Calculated properties

GePd4Se8 (R-3m) by r2SCAN → Drude plasma frequency 3.18 eV, root-mean-square Fermi velocity 4.65 ×10⁵ m/s, ρ·λ 24.8 ×10⁻¹⁶ Ω m², lowest free-carrier plasma energy 3.15 eV, max. plasma freq. 3.20 eV, ρ × λ (best axis) 24.5 ×10⁻¹⁶ Ω m²
GePt8Ti2 (Immm) by r2SCAN → Drude plasma frequency 2.04 eV, root-mean-square Fermi velocity 3.52 ×10⁵ m/s, ρ·λ 49.0 ×10⁻¹⁶ Ω m², lowest free-carrier plasma energy 1.87 eV, max. plasma freq. 2.33 eV, ρ × λ (best axis) 34.3 ×10⁻¹⁶ Ω m²
B2La3Pd7 (R-3m) by r2SCAN → Drude plasma frequency 3.25 eV, root-mean-square Fermi velocity 3.52 ×10⁵ m/s, ρ·λ 17.1 ×10⁻¹⁶ Ω m², lowest free-carrier plasma energy 3.03 eV, max. plasma freq. 3.65 eV, ρ × λ (best axis) 14.4 ×10⁻¹⁶ Ω m²
Ca5Mg2Sr5 (C2/m) by r2SCAN → Drude plasma frequency 2.63 eV, root-mean-square Fermi velocity 3.22 ×10⁵ m/s, ρ·λ 24.8 ×10⁻¹⁶ Ω m², lowest free-carrier plasma energy 2.43 eV, max. plasma freq. 2.85 eV, ρ × λ (best axis) 21.4 ×10⁻¹⁶ Ω m²
AlAu6Mn (I4/mmm) by r2SCAN → Drude plasma frequency 6.84 eV, root-mean-square Fermi velocity 10.3 ×10⁵ m/s, ρ·λ 11.3 ×10⁻¹⁶ Ω m², lowest free-carrier plasma energy 6.29 eV, max. plasma freq. 7.09 eV, ρ × λ (best axis) 10.5 ×10⁻¹⁶ Ω m²
Ta3W (Pm-3n) by r2SCAN → Drude plasma frequency 3.53 eV, root-mean-square Fermi velocity 2.60 ×10⁵ m/s, ρ·λ 11.7 ×10⁻¹⁶ Ω m²
AlCoFe2 (P4mm) by r2SCAN → Drude plasma frequency 3.01 eV, root-mean-square Fermi velocity 2.43 ×10⁵ m/s, ρ·λ 19.1 ×10⁻¹⁶ Ω m², lowest free-carrier plasma energy 0.93 eV, max. plasma freq. 3.63 eV, ρ × λ (best axis) 13.7 ×10⁻¹⁶ Ω m²
Al4Au2La3 (C2/m) by r2SCAN → Drude plasma frequency 2.99 eV, root-mean-square Fermi velocity 3.38 ×10⁵ m/s, ρ·λ 20.3 ×10⁻¹⁶ Ω m², lowest free-carrier plasma energy 2.02 eV, max. plasma freq. 3.87 eV, ρ × λ (best axis) 12.7 ×10⁻¹⁶ Ω m²